DFT results

At the DFT-PBEsol level, In$_{2}$Al$_{3}$AsSb$_{4}$ (R3m) shows a volume of 29.9 Å³ per atom.

At the PET-OMAD-S (machine-learned potential) level, Nb$_{2}$Mo$_{2}$C$_{3}$ (R3m) (4/4 superlattice) shows a volume of 11.7 Å³ per atom.

According to PET-OMat-S (machine-learned potential), Sc$_{6}$TeS$_{4}$ (C2/m) has a volume of 20.1 Å³ per atom.

At the HSE06+D3(BJ) level, TiZrTaS6 (P3m1) shows a volume of 19.0 Å³ per atom.

According to WC, Cu$_{2}$HgGeS$_{2}$Te$_{2}$ (Fmm2) has a volume of 23.6 Å³ per atom.

At the HSE03 level, SrMgCu$_{2}$Zn$_{2}$ (P$\bar{3}$m1) shows a volume of 20.3 Å³ per atom.

At the DFT-r2SCAN level, LiPdTl4 (I4/mcm) shows a volume of 23.5 Å³ per atom.

At the DFT-r2SCAN level, Cu$_{2}$Be$_{2}$O$_{5}$ (Pmna) shows a volume of 9.3 Å³ per atom.